Simulation summary

a learned potential, quasi-harmonic to first order, on a structure that the potential relaxed and DFT didn't run on In1 Rh3 Tb2 [R-3m, #166] finished: mean linear thermal expansion at 300 K by a learned potential = 11.5 10⁻⁶/K, mean linear thermal expansion from 300 to 1000 K by a learned potential = 11.8 10⁻⁶/K, mean Grüneisen parameter at 300 K by a learned potential = 2.13, thermal pressure coefficient at 300 K by a learned potential = 4.53 MPa/K, thermal expansion along a at 300 K by a learned potential = 9.6 10⁻⁶/K, thermal expansion along b at 300 K by a learned potential = 9.6 10⁻⁶/K
a learned potential, quasi-harmonic to first order, on a structure that the potential relaxed and DFT didn't run on Ba1 K1 P1 [P-62m, #189] finished: mean linear thermal expansion at 300 K by a learned potential = 21.0 10⁻⁶/K, mean Grüneisen parameter at 300 K by a learned potential = 1.63, thermal pressure coefficient at 300 K by a learned potential = 2.03 MPa/K, thermal expansion along a at 300 K by a learned potential = 18.3 10⁻⁶/K, thermal expansion along b at 300 K by a learned potential = 18.3 10⁻⁶/K, thermal expansion along c at 300 K by a learned potential = 26.5 10⁻⁶/K
a learned potential, quasi-harmonic to first order, on a structure that the potential relaxed and DFT didn't run on Rh1 Si3 Tb2 [Fmmm, #69] finished: mean linear thermal expansion at 300 K by a learned potential = 8.2 10⁻⁶/K, mean linear thermal expansion from 300 to 1000 K by a learned potential = 8.8 10⁻⁶/K, mean Grüneisen parameter at 300 K by a learned potential = 1.39, thermal pressure coefficient at 300 K by a learned potential = 2.72 MPa/K, thermal expansion along a at 300 K by a learned potential = 6.6 10⁻⁶/K, thermal expansion along b at 300 K by a learned potential = 6.5 10⁻⁶/K
PET-OMat, quasi-harmonic to first order, on a structure that the potential relaxed and DFT didn't run on C3 Tb1 Th1 W2 [Cm, #8] finished: mean linear thermal expansion at 300 K by a learned potential = 5.7 10⁻⁶/K, mean linear thermal expansion from 300 to 1000 K by a learned potential = 6.6 10⁻⁶/K, mean Grüneisen parameter at 300 K by a learned potential = 1.28, thermal pressure coefficient at 300 K by a learned potential = 2.76 MPa/K
a learned potential, quasi-harmonic to first order, on a structure that the potential relaxed and DFT didn't run on Ge2 Lu1 Pd1 Rh1 [I-4m2, #119] finished: mean linear thermal expansion at 300 K by a learned potential = 12.4 10⁻⁶/K, mean Grüneisen parameter at 300 K by a learned potential = 2.20, thermal pressure coefficient at 300 K by a learned potential = 5.06 MPa/K, thermal expansion along a at 300 K by a learned potential = 20.5 10⁻⁶/K, thermal expansion along b at 300 K by a learned potential = 20.5 10⁻⁶/K, thermal expansion along c at 300 K by a learned potential = -3.6 10⁻⁶/K
a learned potential, quasi-harmonic to first order, on a structure that the potential relaxed and DFT didn't run on Ni1 P1 V1 [P-62m, #189] finished: mean linear thermal expansion at 300 K by a learned potential = 9.4 10⁻⁶/K, mean linear thermal expansion from 300 to 1000 K by a learned potential = 10.4 10⁻⁶/K, mean Grüneisen parameter at 300 K by a learned potential = 1.86, thermal pressure coefficient at 300 K by a learned potential = 5.75 MPa/K, thermal expansion along a at 300 K by a learned potential = 11.1 10⁻⁶/K, thermal expansion along b at 300 K by a learned potential = 11.1 10⁻⁶/K
a learned potential, quasi-harmonic to first order, on a structure that the potential relaxed and DFT didn't run on La3Pd3Sb4 [I-43d] finished: mean linear thermal expansion at 300 K by a learned potential = 12.7 10⁻⁶/K, mean linear thermal expansion from 300 to 1000 K by a learned potential = 13.0 10⁻⁶/K, mean Grüneisen parameter at 300 K by a learned potential = 1.99, thermal pressure coefficient at 300 K by a learned potential = 3.28 MPa/K, thermal expansion along a at 300 K by a learned potential = 12.7 10⁻⁶/K, thermal expansion along b at 300 K by a learned potential = 12.7 10⁻⁶/K
a learned potential, quasi-harmonic to first order, on a structure that the potential relaxed and DFT didn't run on Ba1 Pb1 Sr1 [Pnma, #62] finished: mean linear thermal expansion at 300 K by a learned potential = 17.5 10⁻⁶/K, mean Grüneisen parameter at 300 K by a learned potential = 1.40, thermal pressure coefficient at 300 K by a learned potential = 1.40 MPa/K, thermal expansion along a at 300 K by a learned potential = 14.8 10⁻⁶/K, thermal expansion along b at 300 K by a learned potential = 20.3 10⁻⁶/K, thermal expansion along c at 300 K by a learned potential = 17.6 10⁻⁶/K
a learned potential, quasi-harmonic to first order, on a structure that the potential relaxed and DFT didn't run on Ge3 Ho1 Pd5 [Amm2, #38] finished: mean linear thermal expansion at 300 K by a learned potential = 13.3 10⁻⁶/K, mean Grüneisen parameter at 300 K by a learned potential = 2.43, thermal pressure coefficient at 300 K by a learned potential = 6.00 MPa/K, thermal expansion along a at 300 K by a learned potential = 29.3 10⁻⁶/K, thermal expansion along b at 300 K by a learned potential = 15.5 10⁻⁶/K, thermal expansion along c at 300 K by a learned potential = -4.8 10⁻⁶/K
PET-OMAD, quasi-harmonic to first order (on a structure that the potential relaxed and DFT didn't) run on half-Heusler TaFeSb finished: mean linear thermal expansion at 300 K by a learned potential = 6.3 10⁻⁶/K, mean linear thermal expansion from 300 to 1000 K by a learned potential = 6.7 10⁻⁶/K, mean Grüneisen parameter at 300 K by a learned potential = 1.50, thermal expansion along a at 300 K by a learned potential = 6.3 10⁻⁶/K, thermal expansion along b at 300 K by a learned potential = 6.3 10⁻⁶/K, thermal expansion along c at 300 K by a learned potential = 6.3 10⁻⁶/K
a learned potential, quasi-harmonic to first order, on a structure that the potential relaxed and DFT didn't run on perovskite KMgF3 [Pm-3m] finished: mean linear thermal expansion at 300 K by a learned potential = 17.6 10⁻⁶/K, mean linear thermal expansion from 300 to 1000 K by a learned potential = 19.7 10⁻⁶/K, mean Grüneisen parameter at 300 K by a learned potential = 1.44, thermal pressure coefficient at 300 K by a learned potential = 4.08 MPa/K, thermal expansion along a at 300 K by a learned potential = 17.6 10⁻⁶/K, thermal expansion along b at 300 K by a learned potential = 17.6 10⁻⁶/K; vs lab value: Grüneisen parameter = 1.6